Within PBEsol+DMFT, B19 AuTi martensite (100) (18.4 Å film) is found to have a Sommerfeld coefficient of 13.852 mJ/(mol K²).